Calculated properties

alpha-ruthenium tetraphosphide by hybrid DFT (HSE06) => unit cell volume 152.6 Å³, number of atoms in the cell 10
Pt9Cd2In in P-3m1 by PET-OMAD-S (machine-learned potential) => unit cell volume 189.5 Å³, number of formula units Z 1
SnSiC2 in Cm by DFT (LDA) => unit cell volume (24 atoms) 307.9 Å³
SrCaCuH6 in P4/nmm by DFT (r2SCAN) => cell volume V (18 atoms) 189.2 Å³
AlBP2 in P-4m2 by DFT (r2SCAN) => cell volume 63.35 Å³, number of formula units Z 1
Hf4SiC2As in P-6m2 by DFT-PBEsol => volume of the unit cell (Z = 1) 122.4 Å³
CoPtPdNi in Pmmm by vdW-DF-cx => unit cell volume 51.60 Å³, number of atoms in the cell 4
YScPtCu in Amm2 by DFT (r2SCAN) => cell volume 160.3 Å³, number of formula units Z 2
LaAg3F12 in Im-3 by DFT (r2SCAN) => unit cell volume (Z = 2) 412.5 Å³
NaRb3H4 in Fmm2 by PET-MAD-S 1.6 (machine-learned potential) => volume of the unit cell (64 atoms) 1532 Å³, volume per atom 23.94 Å³
ZrCu2Ge2 in I4/mmm by DFT (r2SCAN) => volume of the unit cell (Z = 2) 154.1 Å³, volume per atom 15.41 Å³
Ho2CuB4O10 in P2_1/c by DFT (r2SCAN) => unit-cell volume (Z = 2) 305.3 Å³
rock-salt gallium mononitride by DFT-PBEsol => unit-cell volume (8 atoms) 75.26 Å³
SrGeTeS6 in P-31m by PET-OMAD-S (machine-learned potential) => cell volume V (Z = 2) 438.0 Å³, volume per atom 24.33 Å³
RbSnAs in P6_3mc by DFT (r2SCAN) => conventional cell volume 202.9 Å³, number of atoms in the cell 6, volume per atom 33.81 Å³
GeSn5N8 in R-3m by DFT-PBE => cell volume V (hexagonal axes) 550.1 Å³, number of formula units Z 3